Computed values

monoclinic MgSO4·H2O [C2/c] (at 300 kelvin) was studied in r2SCAN, where its isochoric heat capacity equals 2.33 MJ/(m³ K).
stillwellite-type BaBAsO5 (at 300 kelvin) was studied in r2SCAN, where its isochoric heat capacity equals 2.02 MJ/(m³ K).
Within r2SCAN, CaAl2SiO4(OH)4 [I41/a] (at 300 K) is found to have an isochoric heat capacity of 2.72 MJ/(m³ K).
Within r2SCAN, monoclinic W4Gd2O15 [P21/c] (at 300 kelvin) is found to have an isochoric heat capacity of 1.90 MJ/(m³ K).